{"compound": "UNi2In", "space_group": "Fm-3m", "method": "DFT (r2SCAN)", "ħω_p [eV]": 3.02, "rms electron group velocity at EF [×10⁵ m/s]": 2.28, "electrical resistivity times electron MFP [×10⁻¹⁶ Ω m²]": 14.1}
{"compound": "Zr3Rh2CuAl3", "space_group": "P-62m", "method": "DFT (r2SCAN)", "ħω_p [eV]": 3.36, "rms electron group velocity at EF [×10⁵ m/s]": 4.86, "electrical resistivity times electron MFP [×10⁻¹⁶ Ω m²]": 24.5, "ωp,min [eV]": 1.76, "plasma frequency along the direction where it is highest [eV]": 5.26, "resistivity × MFP along the best axis [×10⁻¹⁶ Ω m²]": 11.1}
{"compound": "PuNiIr", "space_group": "Imma", "method": "DFT (r2SCAN)", "ħω_p [eV]": 2.99, "rms electron group velocity at EF [×10⁵ m/s]": 2.22, "electrical resistivity times electron MFP [×10⁻¹⁶ Ω m²]": 14.2, "ωp,min [eV]": 2.78, "plasma frequency along the direction where it is highest [eV]": 3.20, "resistivity × MFP along the best axis [×10⁻¹⁶ Ω m²]": 13.4}
{"compound": "SrPdPtSn2", "space_group": "P4/nmm", "method": "DFT (r2SCAN)", "ħω_p [eV]": 5.08, "rms electron group velocity at EF [×10⁵ m/s]": 7.35, "electrical resistivity times electron MFP [×10⁻¹⁶ Ω m²]": 14.3, "ωp,min [eV]": 3.03, "plasma frequency along the direction where it is highest [eV]": 5.84, "resistivity × MFP along the best axis [×10⁻¹⁶ Ω m²]": 10.7}
{"compound": "PdGeTe", "space_group": "Pca21", "method": "DFT (r2SCAN)", "ħω_p [eV]": 1.65, "rms electron group velocity at EF [×10⁵ m/s]": 4.04, "electrical resistivity times electron MFP [×10⁻¹⁶ Ω m²]": 77.0, "ωp,min [eV]": 1.54, "plasma frequency along the direction where it is highest [eV]": 1.80, "resistivity × MFP along the best axis [×10⁻¹⁶ Ω m²]": 64.3}
{"compound": "Hf6NiBi2", "space_group": "P-62m", "method": "DFT (r2SCAN)", "ħω_p [eV]": 3.28, "rms electron group velocity at EF [×10⁵ m/s]": 3.95, "electrical resistivity times electron MFP [×10⁻¹⁶ Ω m²]": 18.4, "ωp,min [eV]": 1.50, "plasma frequency along the direction where it is highest [eV]": 5.27, "resistivity × MFP along the best axis [×10⁻¹⁶ Ω m²]": 7.26}
{"compound": "Ta4AuZnC2", "space_group": "P-6m2", "method": "DFT (r2SCAN)", "ħω_p [eV]": 3.79, "rms electron group velocity at EF [×10⁵ m/s]": 4.07, "electrical resistivity times electron MFP [×10⁻¹⁶ Ω m²]": 15.3, "ωp,min [eV]": 3.62, "plasma frequency along the direction where it is highest [eV]": 3.86, "resistivity × MFP along the best axis [×10⁻¹⁶ Ω m²]": 14.5}
{"compound": "VCrPt6", "space_group": "P-6m2", "method": "DFT (r2SCAN)", "ħω_p [eV]": 3.27, "rms electron group velocity at EF [×10⁵ m/s]": 2.11, "electrical resistivity times electron MFP [×10⁻¹⁶ Ω m²]": 11.2, "ωp,min [eV]": 2.37, "plasma frequency along the direction where it is highest [eV]": 3.63, "resistivity × MFP along the best axis [×10⁻¹⁶ Ω m²]": 9.51}